According to r2SCAN meta-GGA, KErTe2 (potassium erbium telluride) [R-3m, no. 166] (remark: doubtful: the cell isn't fully relaxed) has a unit cell volume (hexagonal axes, Z = 3) of 426.3 Å³.

According to MS0, intermetallic SrPt2GaAl [I-4m2, no. 119] has a unit cell volume of 197.2 Å³ and a number of formula units Z of 2.

At the GAM level, intermetallic Sr2IrPt3In4 [P-4m2, no. 115] shows a unit cell volume (Z = 1) of 248.4 Å³.

According to PET-OMAD-S (machine-learned potential), AuK5IBr3 [Cm, no. 8] has a unit cell volume (Z = 2) of 738.6 Å³.

At the r2SCAN+rVV10 level, Sb2Se2S [R-3m, no. 166] shows a unit cell volume (hexagonal axes) of 392.6 Å³ and a number of formula units Z of 3.

According to r2SCAN meta-GGA, Hf2Sn2N [P-3m1] has a unit cell volume (Z = 1) of 101.0 Å³ and a volume per atom of 20.19 Å³.

At the DFT-LDA level, ordered AlAs0.25Sb0.75 [Cmmm, no. 65] shows a unit cell volume of 326.0 Å³, a number of atoms in the cell of 16 and a volume per atom of 20.38 Å³.

According to PBEsol+D3(BJ), 2H-GaP has a unit cell volume (4 atoms) of 79.75 Å³.

According to r2SCAN meta-GGA, ZnSc2O4 (zinc scandium oxide) [R3m, no. 160] has a unit cell volume (hexagonal axes, Z = 3) of 257.5 Å³.

At the r2SCAN meta-GGA level, Fe4Co5Ge (iron cobalt germanide) [C2/m, no. 12] shows a unit cell volume of 231.2 Å³ and a number of formula units Z of 2.

According to r2SCAN+D4, Mo2S3 [P21/m] has a unit cell volume of 164.8 Å³, a number of formula units Z of 2 and a volume per atom of 16.48 Å³.

According to GGA-PBEsol, Ag6NAs [P-6m2, no. 187] has a unit cell volume (8 atoms) of 131.8 Å³ and a volume per atom of 16.47 Å³.

According to GFN1-xTB (tight binding), Ga3PAs2 [I-4m2, no. 119] has a unit cell volume of 281.7 Å³ and a number of atoms in the cell of 12.

According to r2SCAN meta-GGA, RbTlSn2Cl6 (rubidium thallium tin chloride) [R3, no. 146] (remark: doubtful: it relaxed to a cell whose proportions differ from the given one's by over 8%) has a unit cell volume (hexagonal axes, 30 atoms) of 989.2 Å³.

According to r2SCAN meta-GGA, orthorhombic Sr2Si has a unit cell volume of 401.1 Å³ and a number of formula units Z of 4.

According to PET-MAD-S 1.6 (machine-learned potential), Ta2NbN3 (tantalum niobium nitride) [P-6, no. 174] has a unit cell volume of 68.98 Å³, a number of formula units Z of 1 and a volume per atom of 11.50 Å³.